Computed values

Within r2SCAN meta-GGA, Ru6ZnSi5 (space group Immm) is found to have an EFG tensor eigenvalue V_zz for Zn of 0.43 ×10²¹ V/m², a zinc electric field gradient (EFG) asymmetry parameter of 0.63, a Zn NQCC (absolute value) of 1.27 MHz and a highest ν_NQR(Zn) of 0.356 MHz.
Na4SnS4 (space group P-421c) was studied in r2SCAN meta-GGA, where its EFG tensor eigenvalue V_zz for S equals 13.8 ×10²¹ V/m², its sulfur electric field gradient (EFG) asymmetry parameter equals 0.14, its S NQCC (absolute value) equals 23.2 MHz and its highest ν_NQR(S) equals 11.6 MHz.
Within r2SCAN meta-GGA, La2NiPdN (space group P4/mmm) is found to have an EFG tensor eigenvalue V_zz for La of -27.7 ×10²¹ V/m², a lanthanum electric field gradient (EFG) asymmetry parameter of 0.05, a La NQCC (absolute value) of 138 MHz, a highest ν_NQR(La) of 29.6 MHz, an EFG tensor eigenvalue V_zz for Ni of -5.13 ×10²¹ V/m² and a nickel electric field gradient (EFG) asymmetry parameter of 0.00.
Within r2SCAN+rVV10, Rb4P2Se9 (space group C2/c) is found to have an EFG tensor eigenvalue V_zz for P of 3.56 ×10²¹ V/m² and a phosphorus electric field gradient (EFG) asymmetry parameter of 0.41.
Cs2Sn2ICl5 (space group Amm2) was studied in r2SCAN+rVV10, where its EFG tensor eigenvalue V_zz for Sn equals -5.09 ×10²¹ V/m², its tin electric field gradient (EFG) asymmetry parameter equals 0.52, its EFG tensor eigenvalue V_zz for I equals 30.8 ×10²¹ V/m², its iodine electric field gradient (EFG) asymmetry parameter equals 0.09, its I NQCC (absolute value) equals 512 MHz and its highest ν_NQR(I) equals 153 MHz.
La2EuPt3Pb3 (space group Amm2) was studied in r2SCAN meta-GGA, where its EFG tensor eigenvalue V_zz for La equals -4.44 ×10²¹ V/m², its La NQCC (absolute value) equals 22.1 MHz, its highest ν_NQR(La) equals 4.72 MHz and its EFG tensor eigenvalue V_zz for Eu equals 2.73 ×10²¹ V/m².
Within r2SCAN+rVV10, C21H14INO2S (space group P-1) is found to have an EFG tensor eigenvalue V_zz for N of -6.30 ×10²¹ V/m², a nitrogen electric field gradient (EFG) asymmetry parameter of 0.53, a N NQCC (absolute value) of 3.12 MHz, a highest ν_NQR(N) of 2.75 MHz, an EFG tensor eigenvalue V_zz for S of 3.01 ×10²¹ V/m² and a sulfur electric field gradient (EFG) asymmetry parameter of 0.27.
Ca2GeAs2 (space group Cmc21) was studied in r2SCAN meta-GGA, where its EFG tensor eigenvalue V_zz for Ge equals -10.1 ×10²¹ V/m², its germanium electric field gradient (EFG) asymmetry parameter equals 0.02, its Ge NQCC (absolute value) equals 47.8 MHz and its highest ν_NQR(Ge) equals 7.97 MHz.
Within r2SCAN meta-GGA, Ca5Zn2Al (space group I4/mcm) is found to have an EFG tensor eigenvalue V_zz for Zn of -1.58 ×10²¹ V/m², a Zn NQCC (absolute value) of 4.67 MHz, a highest ν_NQR(Zn) of 1.28 MHz, an EFG tensor eigenvalue V_zz for Al of 0.81 ×10²¹ V/m² and an aluminum electric field gradient (EFG) asymmetry parameter of 0.00.
Y6InSi2Se3 (space group C2/m) was studied in r2SCAN+rVV10, where its EFG tensor eigenvalue V_zz for In equals -22.0 ×10²¹ V/m², its indium electric field gradient (EFG) asymmetry parameter equals 0.23, its In NQCC (absolute value) equals 411 MHz, its highest ν_NQR(In) equals 68.3 MHz, its EFG tensor eigenvalue V_zz for Si equals 1.49 ×10²¹ V/m² and its silicon electric field gradient (EFG) asymmetry parameter equals 0.38.
CaAcPH2 (space group Cmcm) was studied in r2SCAN meta-GGA, where its EFG tensor eigenvalue V_zz for Ca equals 2.07 ×10²¹ V/m², its calcium electric field gradient (EFG) asymmetry parameter equals 0.15, its Ca NQCC (absolute value) equals 2.04 MHz, its highest ν_NQR(Ca) equals 0.437 MHz, its EFG tensor eigenvalue V_zz for Ac equals -15.6 ×10²¹ V/m² and its actinium electric field gradient (EFG) asymmetry parameter equals 0.17.
Within r2SCAN+rVV10, RbPaI6 (space group C2/m) is found to have an EFG tensor eigenvalue V_zz for Rb of -1.79 ×10²¹ V/m², a rubidium electric field gradient (EFG) asymmetry parameter of 0.48, a Rb NQCC (absolute value) of 5.78 MHz, a highest ν_NQR(Rb) of 3.00 MHz, an EFG tensor eigenvalue V_zz for Pa of 4.57 ×10²¹ V/m² and a protactinium electric field gradient (EFG) asymmetry parameter of 0.42.